Calculated properties

Compound, Space group, Theory, Result
AgSnP2Se6, "C2, No. 5", r2SCAN+rVV10, average atomic basin volume of silver from Bader analysis 19.4 Å^3; average atomic basin volume of tin from Bader analysis 20.6 Å^3; average atomic basin volume of phosphorus from Bader analysis 14.7 Å^3; average atomic basin volume of selenium from Bader analysis 30.5 Å^3
CoNi3Ir2, "Fddd, No. 70", DFT (r2SCAN), average atomic basin volume of cobalt from Bader analysis 9.7 Å^3; average atomic basin volume of nickel from Bader analysis 10.2 Å^3; average atomic basin volume of iridium from Bader analysis 15.9 Å^3
CaFe3Si2, P63/mmc, DFT (r2SCAN), average atomic basin volume of calcium from Bader analysis 14.2 Å^3; average atomic basin volume of iron from Bader analysis 13.5 Å^3; average atomic basin volume of silicon from Bader analysis 19.8 Å^3
C12H14Cr2N2O7, "P21, No. 4", r2SCAN+rVV10, average atomic basin volume of nitrogen from Bader analysis 11.0 Å^3; average atomic basin volume of hydrogen from Bader analysis 5.3 Å^3; average atomic basin volume of chromium from Bader analysis 7.3 Å^3; average atomic basin volume of carbon from Bader analysis 10.2 Å^3; average atomic basin volume of oxygen from Bader analysis 18.0 Å^3
ordered Hf0.2Ti0.8Fe, "P4/mmm, No. 123", DFT (r2SCAN), average atomic basin volume of hafnium from Bader analysis 12.9 Å^3; average atomic basin volume of titanium from Bader analysis 9.5 Å^3; average atomic basin volume of iron from Bader analysis 16.2 Å^3
BN2H7, Pbcn, r2SCAN+rVV10, average atomic basin volume of boron from Bader analysis 3.1 Å^3; average atomic basin volume of nitrogen from Bader analysis 12.5 Å^3; average atomic basin volume of hydrogen from Bader analysis 6.4 Å^3
MoNi2Pd6, "C2/m, No. 12", DFT (r2SCAN), average atomic basin volume of molybdenum from Bader analysis 13.3 Å^3; average atomic basin volume of nickel from Bader analysis 11.5 Å^3; average atomic basin volume of palladium from Bader analysis 15.0 Å^3
MgNiAl, "Pnma, No. 62", DFT (r2SCAN), average atomic basin volume of magnesium from Bader analysis 6.0 Å^3; average atomic basin volume of nickel from Bader analysis 28.3 Å^3; average atomic basin volume of aluminum from Bader analysis 10.8 Å^3
CsAcW2O7, P4/mmm, r2SCAN+U, average atomic basin volume of cesium from Bader analysis 34.7 Å^3; average atomic basin volume of actinium from Bader analysis 19.0 Å^3; average atomic basin volume of tungsten from Bader analysis 10.3 Å^3; average atomic basin volume of oxygen from Bader analysis 14.1 Å^3
YNiGa3, I-4m2, DFT (r2SCAN), average atomic basin volume of yttrium from Bader analysis 16.0 Å^3; average atomic basin volume of nickel from Bader analysis 15.9 Å^3; average atomic basin volume of gallium from Bader analysis 17.8 Å^3
La2GeSe, "Pmmn, No. 59", r2SCAN+rVV10, average atomic basin volume of lanthanum from Bader analysis 23.8 Å^3; average atomic basin volume of germanium from Bader analysis 36.7 Å^3; average atomic basin volume of selenium from Bader analysis 34.3 Å^3
TiV2Co, "Immm, No. 71", DFT (r2SCAN), average atomic basin volume of titanium from Bader analysis 10.2 Å^3; average atomic basin volume of vanadium from Bader analysis 13.0 Å^3; average atomic basin volume of cobalt from Bader analysis 16.8 Å^3
TiNb2Au, "P4/mmm, No. 123", DFT (r2SCAN), average atomic basin volume of titanium from Bader analysis 10.8 Å^3; average atomic basin volume of niobium from Bader analysis 17.1 Å^3; average atomic basin volume of gold from Bader analysis 24.1 Å^3
Mg2CuGa2, C2/m, DFT (r2SCAN), average atomic basin volume of magnesium from Bader analysis 6.9 Å^3; average atomic basin volume of copper from Bader analysis 20.4 Å^3; average atomic basin volume of gallium from Bader analysis 26.8 Å^3
Hf3Cu8, Pnma, DFT (r2SCAN), average atomic basin volume of hafnium from Bader analysis 14.1 Å^3; average atomic basin volume of copper from Bader analysis 14.0 Å^3
Sc3Ni8Sb, "R3m, No. 160", DFT (r2SCAN), average atomic basin volume of scandium from Bader analysis 10.4 Å^3; average atomic basin volume of nickel from Bader analysis 13.6 Å^3; average atomic basin volume of antimony from Bader analysis 20.7 Å^3
Sr4Cu2Au5, P2/m, DFT (r2SCAN), average atomic basin volume of strontium from Bader analysis 19.2 Å^3; average atomic basin volume of copper from Bader analysis 21.3 Å^3; average atomic basin volume of gold from Bader analysis 31.4 Å^3
Ba3Cu2Sn7, "Cmmm, No. 65", DFT (r2SCAN), average atomic basin volume of barium from Bader analysis 27.1 Å^3; average atomic basin volume of copper from Bader analysis 18.7 Å^3; average atomic basin volume of tin from Bader analysis 31.9 Å^3
Rb2HgCl4, P21/m, r2SCAN+rVV10, average atomic basin volume of rubidium from Bader analysis 28.1 Å^3; average atomic basin volume of mercury from Bader analysis 23.9 Å^3; average atomic basin volume of chlorine from Bader analysis 35.2 Å^3
C8H9F8N4NiP, P4/nmm, r2SCAN+rVV10, average atomic basin volume of nickel from Bader analysis 8.8 Å^3; average atomic basin volume of carbon from Bader analysis 9.4 Å^3; average atomic basin volume of phosphorus from Bader analysis 2.2 Å^3; average atomic basin volume of nitrogen from Bader analysis 12.8 Å^3; average atomic basin volume of hydrogen from Bader analysis 4.7 Å^3; average atomic basin volume of fluorine from Bader analysis 14.9 Å^3
Rb3Pr2PmS6, "C2/m, No. 12", r2SCAN+rVV10, average atomic basin volume of rubidium from Bader analysis 27.9 Å^3; average atomic basin volume of praseodymium from Bader analysis 20.1 Å^3; average atomic basin volume of promethium from Bader analysis 18.8 Å^3; average atomic basin volume of sulfur from Bader analysis 34.7 Å^3
Y3Au2Ge4, "C2/m, No. 12", DFT (r2SCAN), average atomic basin volume of yttrium from Bader analysis 16.1 Å^3; average atomic basin volume of gold from Bader analysis 26.9 Å^3; average atomic basin volume of germanium from Bader analysis 22.5 Å^3
HfCuP2, "P4/nmm, No. 129", DFT (r2SCAN), average atomic basin volume of hafnium from Bader analysis 12.6 Å^3; average atomic basin volume of copper from Bader analysis 11.2 Å^3; average atomic basin volume of phosphorus from Bader analysis 17.6 Å^3
CaPt2InSi, P4/nmm, DFT (r2SCAN), average atomic basin volume of calcium from Bader analysis 13.5 Å^3; average atomic basin volume of platinum from Bader analysis 26.3 Å^3; average atomic basin volume of indium from Bader analysis 19.9 Å^3; average atomic basin volume of silicon from Bader analysis 11.4 Å^3
MnAsF2, "Pm, No. 6", r2SCAN+U+rVV10, average atomic basin volume of manganese from Bader analysis 10.7 Å^3; average atomic basin volume of arsenic from Bader analysis 32.2 Å^3; average atomic basin volume of fluorine from Bader analysis 15.2 Å^3
Mg3NbCo8, "P3m1, No. 156", DFT (r2SCAN), average atomic basin volume of magnesium from Bader analysis 5.4 Å^3; average atomic basin volume of niobium from Bader analysis 15.8 Å^3; average atomic basin volume of cobalt from Bader analysis 15.5 Å^3
C22H22CoN4O6, "P-1, No. 2", r2SCAN+rVV10, average atomic basin volume of nitrogen from Bader analysis 14.0 Å^3; average atomic basin volume of hydrogen from Bader analysis 5.6 Å^3; average atomic basin volume of cobalt from Bader analysis 9.3 Å^3; average atomic basin volume of carbon from Bader analysis 9.8 Å^3; average atomic basin volume of oxygen from Bader analysis 16.4 Å^3
ordered YTe0.2S0.8, "C2/m, No. 12", DFT (r2SCAN), average atomic basin volume of yttrium from Bader analysis 15.8 Å^3; average atomic basin volume of tellurium from Bader analysis 36.8 Å^3; average atomic basin volume of sulfur from Bader analysis 27.7 Å^3
La2Zn7Ge, "P-4m2, No. 115", DFT (r2SCAN), average atomic basin volume of lanthanum from Bader analysis 22.9 Å^3; average atomic basin volume of zinc from Bader analysis 17.9 Å^3; average atomic basin volume of germanium from Bader analysis 22.2 Å^3
Na3Ce2AcS6, C2/m, r2SCAN+rVV10, average atomic basin volume of sodium from Bader analysis 9.7 Å^3; average atomic basin volume of cerium from Bader analysis 20.4 Å^3; average atomic basin volume of actinium from Bader analysis 24.4 Å^3; average atomic basin volume of sulfur from Bader analysis 34.9 Å^3
Ti4PSe5, "C2/m, No. 12", DFT (r2SCAN), average atomic basin volume of titanium from Bader analysis 9.8 Å^3; average atomic basin volume of phosphorus from Bader analysis 21.8 Å^3; average atomic basin volume of selenium from Bader analysis 27.6 Å^3
Ca2AuIn8, "P4/mmm, No. 123", DFT (r2SCAN), average atomic basin volume of calcium from Bader analysis 14.5 Å^3; average atomic basin volume of gold from Bader analysis 26.1 Å^3; average atomic basin volume of indium from Bader analysis 27.7 Å^3